At the r2SCAN, against HSE06's band edges level, a Fᵢ center in Sc₂Ge₂O₇ (space group Fd3̄m) shows a donor ionization energy of 3.81 eV, an acceptor charge transition level referenced to the VBM of 1.79 eV and a trap depth of the deepest defect level, relative to the nearest band edge of 1.79 eV.

According to HSE06, RuY₂LiO₆ (space group P2₁/c) (remark: not the ground state) has an average nearest-neighbor distance at the 8-coordinate Y site of 2.414 angstrom.

According to r2SCAN+rVV10, I-42d CuInSe2(101) on I4/mmm Ba2ZrS4(110) has a work of separation of 0.66 J/m², a shortest film–substrate distance of 2.48 angstrom and an interface dipole of 0.46 eV.

According to r2SCAN, Ru₆TiSc₅ (space group Cmmm) has a wavelength at the reflectance minimum of 720 nm and a reflectivity at the dip wavelength of 32 %.

At the r2SCAN level, Ba2Ga3Al4Ge (space group P-4m2) shows a Fermi-level DOS projected onto Ba 5d orbitals (per eV per Ba atom) of 0.17, a Fermi-level DOS projected onto Ga 4s orbitals (per eV per Ga atom) of 0.029, a Fermi-level DOS projected onto Ga 4p orbitals (per eV per Ga atom) of 0.22, a Fermi-level DOS projected onto Al 3p orbitals (per eV per Al atom) of 0.14, a Fermi-level DOS projected onto Ge 4s orbitals (per eV per Ge atom) of 0.066 and a Fermi-level DOS projected onto Ge 4p orbitals (per eV per Ge atom) of 0.22.

At the SevenNet-l3i5 (machine-learned potential) level, NbPtAl2 (space group P4/mmm) (+1.5% uniaxial strain along [001]) shows an E(ε) − E(0) of 0.588 meV per atom and a uniaxial stress (tension positive) of 0.835 GPa.

At the r2SCAN level, Hf₂Nd₂O₅S₂ (space group I4/mmm) shows a density of states effective mass for electrons of 0.98 m0, a CB effective density of states at room temperature of 2.4e+19 cm^-3, a gap to the next-higher conduction band of 0.45 eV, a hole effective mass mp* of 0.71 m0, a hole DOS mass mdh of 2.5 m0 and a Nv at room temperature of 9.9e+19 cm^-3.

According to r2SCAN, AgCaSb (space group Pnma) has a mean phonon frequency ⟨ω⟩ for Ca atoms of 157 cm^-1, a mean phonon frequency ⟨ω⟩ for Ag atoms of 74 cm^-1 and a mean phonon frequency ⟨ω⟩ for Sb atoms of 110 cm^-1.

According to HISS, AsSeF (space group P2₁) has an average electron effective mass of 0.48 m0.

At the r2SCAN level, Nb₂AuAgS₄ (space group P3̄m1) shows a calculated band gap in the presence of spin-orbit coupling of 0.00 eV.

According to r2SCAN, Rh₉Y₄Ge₅ (space group R3̄m) has a free-carrier plasma frequency of 3.4 eV, an rms electron speed at EF of 0.39 ×10⁶ m/s, an electronic density of states N(EF) for both spin directions of 0.49 per eV per atom, an electron–phonon coupling constant λ of 0.50, an electron-phonon coupling parameter for transport of 0.52 and a phonon energy at which the cumulative transport electron-phonon coupling reaches half its total of 12 meV.

At the r2SCAN shifted to the HSE06 gap level, K2ZnSi (space group Cmcm) shows a n(0) of 2.90, an ε∞ of 8.41, a n(589 nm) of 4.25, an optical anisotropy Δn in the long-wavelength limit of 0.537, a birefringence at a wavelength of 589 nm of 1.906 and an absorption threshold for vertical transitions at α = 1 μm⁻¹ of 1.11 eV.

According to r2SCAN+rVV10 shifted to the HSE06 gap, C₁₃H₁₇NO₃ (space group P1̄) has a refractive index at 589 nm in a direction 25° from the b axis of 1.56, a refractive index at 589 nm for light polarized at 30° to a of 1.78 and a refractive index (589 nm, 51° from c) of 2.00.

According to HSE06, VBiO₃ (space group P2₁/c) has a maximum absolute site-projected moment within V spheres of 1.54 Bohr magnetons.

At the r2SCAN level, SrGeF (space group R3̄m) (calculated at 300 K) shows a κL,a of 6.9 W/m·K, a phonon thermal conductivity along b of 6.9 W/m·K and a κL along c of 6.3 W/m·K.

According to r2SCAN, AlHfRu₂ (space group P4/mmm) has a plasma frequency ωp of 5.20 eV, a Fermi-surface rms average of vF of 5.77 ×10⁵ m/s, a ρ0λ product of 11.4 ×10⁻¹⁶ Ω m², a ħω_p,min of 5.06 eV, a largest principal plasma frequency of 5.27 eV and a ρλ product along the best axis of 10.1 ×10⁻¹⁶ Ω m².